Simulation summary

We ran r2SCAN+rVV10 on CdCl$_8$La$_2$ (space group C2/m, monoclinic) and found that its electron mass within layers is 43 m_e, its electron density of states mass is 15 m_e, its effective density of conduction states at 300 K is 1.5e+21 per cm³, its distance to the next conduction band is 0.00 eV, its hole mass is 4.0 m_e and its hole mass within layers is 3.0 m_e.

When BeCrF$_6$Pb (space group P1, triclinic) is calculated with r2SCAN+U, the electron mass within layers is 2.8 m_e, the electron density of states mass is 2.3 m_e, the effective density of conduction states at 300 K is 9e+19 per cm³, the distance to the next conduction band of its spin is 0.44 eV, the hole density of states mass is 28 m_e and the effective density of valence states at 300 K is 3.8e+21 per cm³.

When SbP5 (space group Cm) is calculated with r2SCAN+rVV10, the electron mass within layers is 0.66 m_e, the electron density of states mass is 0.75 m_e, the effective density of conduction states at 300 K is 1.6e+19 per cm³, the distance to the next conduction band is 0.55 eV, the hole mass is 1.2 m_e and the hole mass within layers is 1.4 m_e.

We ran r2SCAN+rVV10 on CeSc₂I₆ (space group C2/m, #12) and found that its electron mass within layers is 1.5 m_e, its electron density of states mass is 2.1 m_e, its effective density of conduction states at 300 K is 7.7e+19 per cm³, its distance to the next conduction band of its spin is 0.02 eV, its hole mass is 7.9 m_e and its hole mass within layers is 6.2 m_e.

When RaPbI4 (space group C2/m) is calculated with r2SCAN+rVV10, the electron mass within layers is 0.40 m_e, the electron density of states mass is 0.75 m_e, the effective density of conduction states at 300 K is 1.6e+19 per cm³, the distance to the next conduction band is 0.90 eV, the hole mass is 1.6 m_e and the hole mass within layers is 1.5 m_e.

We ran r2SCAN+rVV10 on CdIn2Cl2F2 (space group C2/m) and found that its electron mass within layers is 0.41 m_e, its electron density of states mass is 0.73 m_e, its effective density of conduction states at 300 K is 1.6e+19 per cm³, its distance to the next conduction band is 0.45 eV, its hole mass is 1.3 m_e and its hole mass within layers is 1.1 m_e.

We ran r2SCAN+rVV10 on AlInS$_2$Se (space group Cmc2$_1$, orthorhombic) and found that its electron mass within layers is 0.32 m_e, its electron density of states mass is 0.30 m_e, its effective density of conduction states at 300 K is 4.2e+18 per cm³, its distance to the next conduction band is 0.85 eV, its hole mass is 1.1 m_e and its hole mass within layers is 1.6 m_e.

When MoO$_6$PoZn (space group P2$_1$2$_1$2, orthorhombic) is calculated with r2SCAN+rVV10, the electron mass within layers is 1.1 m_e, the electron density of states mass is 2.7 m_e, the effective density of conduction states at 300 K is 1.1e+20 per cm³, the distance to the next conduction band is 0.00 eV, the hole mass is 3.2 m_e and the hole mass within layers is 3.2 m_e.

We ran r2SCAN+rVV10 on FrH$_4$I$_3$ (space group C2/m, monoclinic) and found that its electron mass within layers is 1.9 m_e, its electron density of states mass is 3.0 m_e, its effective density of conduction states at 300 K is 1.3e+20 per cm³, its distance to the next conduction band is 2.45 eV, its hole mass is 1.5 m_e and its hole mass within layers is 2.6 m_e.

We ran r2SCAN+rVV10 on C19H12CoN4O4 (space group Cc) and found that its electron mass within layers is 2.9 m_e, its electron density of states mass is 2.0 m_e, its effective density of conduction states at 300 K is 6.9e+19 per cm³, its distance to the next conduction band of its spin is 0.01 eV, its distance to the conduction bottom of the other spin is 0.10 eV and its hole mass is 44 m_e.

We ran r2SCAN+U+rVV10 on Br$_7$IV$_3$ (space group Cm, monoclinic) and found that its electron mass within layers is 4.3 m_e, its electron density of states mass is 8.9 m_e, its effective density of conduction states at 300 K is 6.7e+20 per cm³, its distance to the next conduction band of its spin is 0.04 eV, its distance to the conduction bottom of the other spin is 1.66 eV and its hole mass is 9.3 m_e.

We ran DFT-r2SCAN on AuF$_6$Pd (space group P-1, triclinic) and found that its electron mass within layers is 2.5 m_e, its electron density of states mass is 6.3 m_e, its effective density of conduction states at 300 K is 4e+20 per cm³, its distance to the next conduction band of its spin is 0.85 eV, its hole mass is 1.8 m_e and its hole mass within layers is 1.2 m_e.